Calculated properties

| Compound | Symmetry | Case | Functional | Remark | Result |
|---|---|---|---|---|---|
| rhombohedral C2 Hf3 Zr1 | No. 166 | - | Ziman's formula (on r²SCAN's electron-phonon coupling, with PBEsol's spin-orbit correction) | - | phonon-limited TCR at 300 K (r2SCAN, including any SOC correction) 0.395 % per K |
| monoclinic Ag1 Fe1 O2 | No. 15 | (001) face, thickness t = 5.0 Å | r2SCAN meta-GGA | - | magnetic moment 0.77 μB per atom |
| non-crystalline As–Te–S (20 at.% As, 53 at.% Te and 27 at.% S) | - | - | r²SCAN+rVV10 | a learned potential made the glass; this method failed its lab check; its conductivities tend to be low | 600 K thermal conductivity by the Allen-Feldman (AF) method 0.140 W m-1 K-1 |
| monoclinic Ca1 Cl6 Cu2 K2 | No. 12 | - | r²SCAN+rVV10 shifted to the HSE06 gap | - | n<sub>∞</sub> 1.70; high-frequency dielectric constant ε<sub>∞</sub> 2.88; real part of the complex refractive index at 589 nm 1.73; double refraction at long wavelengths 0.035; birefringence (λ = 589 nm) 0.035; Abbe number 34 |
| tetragonal Al5 Mg1 Pt1 | No. 123 | - | r2SCAN meta-GGA | - | small-sphere absorption in water over the 400–700 nm range 10 μm²/μm³; small-sphere absorption in water over the 700–1350 nm range 2.8 μm²/μm³ |
| tetragonal Cr1 F4 Sn1 | No. 109 | - | r²SCAN + SOC | - | μ<sub>orb</sub> of Cr (spins ∥ c) -0.029 Bohr magnetons |
| monoclinic Ag2 Ge1 Mg1 Te4 | No. 7 | - | HSE06 hybrid DFT | - | E<sub>form</sub> -0.38 eV atom⁻¹ |
| orthorhombic Al1 La3 O6 | No. 36 | - | r2SCAN meta-GGA | - | rms displacement of O along the a axis at 298 K 0.094 angstrom; root mean square displacement (RMSD) of O along the crystallographic b axis at 298 K 0.088 angstrom; rms vibrational amplitude of oxygen in the c direction at 298 K 0.084 angstrom |